Simulation summary

- rhombohedral Os5Ti3Ge2 (R-3m, no. 166): BEEF-vdW cell volume (hexagonal axes, 30 atoms) 435.3 Å³
- orthorhombic AlLa3C3 (Pmma, no. 51): r²SCAN+D4 unit cell volume 304.6 Å³, number of formula units Z 2